r²SCAN predicts that monoclinic HfLi₂Na₂O₄ [C2/m, no. 12] has a minimum optical phonon frequency ω_min at the Γ point (imaginary modes negative) of 139.8 1/cm, an orientationally averaged electronic relative permittivity εr,∞ of 3.011 and a polarization-averaged long-wavelength refractive index of 1.735.
r²SCAN predicts that rhombohedral F₆GeMg [R-3, no. 148] (T = 600 K) has a 50% thermal conductivity accumulation frequency at 100 nm grain size of 80 1/cm and a 90% thermal conductivity accumulation frequency at 100 nm grain size of 322 1/cm.
r²SCAN gives the 99Ru Mössbauer spectrum of tetragonal Hf₄Rh₃Ru [I4/mmm, no. 139] a chemical isomer shift of Ru relative to ruthenium metal of -0.03 mm/s, a nuclear quadrupole coupling constant of ruthenium of -0.01 mm/s, a zz component of the Ru electric-field-gradient tensor in its principal axis system of -0.088 ×10²¹ V/m² and an asymmetry parameter η of the Ru EFG tensor of 0.00.
r2SCAN shifted to the HSE06 gap gives orthorhombic CrO₄Tl₂ [Pnma, no. 62] a direct absorption edge (α = 1 μm⁻¹) of 3.54 eV, a calculated offset of the absorption onset above the band gap of 0.24 eV, a direct absorption edge (α = 10 μm⁻¹) of 3.60 eV, a direct optical absorption coefficient α at λ = 589 nm of 0.00 per μm and an ideal solar cell efficiency η (thickness L = 0.5 μm, direct absorption) of 1.0 %.
r²SCAN predicts that trigonal Mg₃O₁₁Ta₆ [P-3m1, no. 164] has a slope of ω(P) for the highest-energy phonon of 4.3 cm-1/GPa, a Gruneisen parameter of the highest phonon mode of 1.27, a min. Grüneisen γ (modes ≥ 50 cm-1) of -0.61 and a bulk modulus of 204 GPa.
r²SCAN gives orthorhombic Ca₈Pd₃Pt₂ [Cmmm, no. 65] a R at λ = 450 nm of 53 %, a R at λ = 550 nm of 63 %, a R at λ = 633 nm of 64 % and a R at λ = 650 nm of 65 %.
r2SCAN+U+rVV10 predicts that tetragonal Cl₆Cs₂CuHg [I4/mmm, no. 139] has a maximum spin moment within an atomic sphere of 0.54 Bohr magnetons.
r²SCAN gives orthorhombic In₂O₈SnTe [Cmmm, no. 65] a ΔE(VB1–VB2) of 0.39 eV.
r2SCAN+rVV10 with HSE06 band edges predicts that a CdPSe₃/WS₂ heterobilayer (remark: this method failed a lab check: barrier for holes) has a valence band step from the top layer to the bottom layer of 0.384 eV.
r²SCAN gives Sr4AgIn12 [Im-3m] an abs. cross section per particle volume (small sphere in water, 400–700 nm) of 16 μm²/μm³ and an abs. cross section per particle volume (small sphere in water, 700–1350 nm) of 2.7 μm²/μm³.
r²SCAN predicts that hexagonal AsC₂SV₄ [P-6m2, no. 187] has an average Bader charge of V of 1.40 e, an average Bader charge of C of -1.76 e, an average Bader charge of As of -0.92 e and an average Bader charge of S of -1.15 e.
r2SCAN+rVV10 gives rhombohedral ordered Cs₀.₅K₀.₅I [R-3m, no. 166] an E_above_hull of 28 meV/atom, a cohesive energy (E_coh) of 2.87 eV/atom, a density ρ of 3.58 g/cc and a spin-orbit-corrected formation energy per atom of -1.707 eV/atom.
r2SCAN+rVV10 gives orthorhombic Al₂GeN₄Zn [Pmn2₁, no. 31] a density ρ of 4.76 g/cc, a formation energy ΔEcp relative to the most competing phases of -3 meV/atom and a cohesive energy (E_coh) of 5.09 eV/atom.
optB88-vdW gives monoclinic CsH₅KN [Cm, no. 8] an effective mass of electrons of 0.95 m_e.
r2SCAN+rVV10 predicts that monoclinic CoN₂Se₂ [C2/m, no. 12] has a cobalt 3d occupation number per atom of 7.7, a DOS-weighted average of E − EF over occupied Co 3d states of -1.66 eV, a nitrogen 2p occupation number per atom of 3.0, a DOS-weighted average of E − EF over occupied N 2p states of -6.68 eV, a selenium 4p occupation number per atom of 4.2 and a DOS-weighted average of E − EF over occupied Se 4p states of -3.07 eV.
r²SCAN predicts that orthorhombic Ag₆AuSn [Pmm2, no. 25] has an unscreened Drude plasma energy of 6.35 eV, an unscreened plasma energy (minimum over polarisation directions) of 5.36 eV, a −ε1/ε2 at 633 nm of 1.6, a fraction of incident sunlight absorbed by an opaque specimen of 22 %, a visible transmittance T_vis at a film thickness of 10 nm of 32 % and a bandwidth of hyperbolic dispersion of 0.00 eV.